Calculated properties

half-Heusler GeIrNb (space group F-43m) was studied in PET-OMAD-S (machine-learned potential), where its lowest q = 0 optical phonon frequency ν_opt (minus sign if imaginary) equals 191.3 cm^-1, its direction-averaged CLTE at 300 K equals 5.593 ×10⁻⁶ K⁻¹, its average Grüneisen parameter at 300 K equals 1.500, its constant-pressure heat capacity (Cp) at 300 K equals 70.86 J/(mol K) and its S(298.15 K) equals 96.90 J/(mol K).
amorphous W64B36 was studied in r²SCAN (remark: a learned potential made the glass), where its vibrational entropy at 300 K equals 3.18 k_B per atom and its zero point energy EZP equals 54.7 meV atom⁻¹.
CaLaPtAu (space group F-43m) was studied in r²SCAN, where its E_hull equals 91 meV atom⁻¹, its cohesive energy of the solid equals 4.75 eV per atom, its density of states at the Fermi level equals 0.58 per eV per atom, its unrenormalised electronic heat capacity coefficient equals 5.48 mJ/(mol K²), its density equals 9.92 g/cm³ and its ΔHf (incl. SOC) equals -0.948 eV per atom.
Within r²SCAN+U, harmonic, Bi4O12Ti3 (space group I-43d) is found to have a r2SCAN+U top-to-bottom frequency ratio of the first phonon gap (1 if gapless) of 1.39, an E_ZPE (r²SCAN+U) of 60.7 meV atom⁻¹ and a vibrational entropy at 298 K (r2SCAN+U) of 471 J/(mol K).
Within r²SCAN, Gd2Rh2Cd (space group Immm) is found to have an E_hull of 1 meV atom⁻¹, a cohesive energy of the solid of 4.68 eV per atom, a density of states at the Fermi level of 0.55 per eV per atom, an unrenormalised electronic heat capacity coefficient of 6.50 mJ/(mol K²) and a density of 9.82 g/cm³.
Within r²SCAN+U, Cl9K3LiMn2 (space group P-3m1) is found to have an E_hull of 18 meV atom⁻¹, a density of states at the Fermi level of 0.14 per eV per atom, an unrenormalised electronic heat capacity coefficient of 4.8 mJ/(mol K²) and a density of 2.53 g/cm³.
Within r²SCAN+U, Cr8Fe3MgO16 (space group P-4m2) is found to have an isochoric molar heat capacity at 50 K of 39 J/(mol K), an isochoric molar heat capacity at 100 K of 148 J/(mol K), an isochoric molar heat capacity at 200 K of 372 J/(mol K), an isochoric molar heat capacity at 298 K of 507 J/(mol K), an isochoric molar heat capacity at 600 K of 641 J/(mol K) and an isochoric molar heat capacity at 1000 K of 678 J/(mol K).
Within GGA-PBEsol, NaCl-type AsY is found to have a direction-averaged CLTE at 300 K of 9.814 ×10⁻⁶ K⁻¹, an average Grüneisen parameter at 300 K of 1.464, a constant-pressure heat capacity (Cp) at 300 K of 48.04 J/(mol K) and a S(298.15 K) of 67.10 J/(mol K).
IrLa6S5 (space group C2/m) was studied in r²SCAN+rVV10, where its E_hull equals 10 meV atom⁻¹, its cohesive energy of the solid equals 6.20 eV per atom, its density of states at the Fermi level equals 0.61 per eV per atom, its unrenormalised electronic heat capacity coefficient equals 17.4 mJ/(mol K²), its density equals 6.39 g/cm³ and its ΔHf (incl. SOC) equals -2.165 eV per atom.
Au2CaSn3 (space group C2/m) was studied in r²SCAN, where its E_hull equals 55 meV atom⁻¹, its cohesive energy of the solid equals 3.51 eV per atom, its density of states at the Fermi level equals 0.37 per eV per atom, its unrenormalised electronic heat capacity coefficient equals 5.28 mJ/(mol K²), its density equals 8.95 g/cm³ and its ΔHf (incl. SOC) equals -0.405 eV per atom.
Within r²SCAN, CoLa4Pd (space group C2/c) is found to have an E_hull of 51 meV atom⁻¹, a cohesive energy of the solid of 4.36 eV per atom, a density of states at the Fermi level of 0.88 per eV per atom, an unrenormalised electronic heat capacity coefficient of 12.36 mJ/(mol K²) and a density of 6.97 g/cm³.
Within PBEsol+DMFT, Ru2Y2Zn (space group Immm) is found to have an electronic specific heat coefficient Cel/T of 13.230 mJ/(mol K²).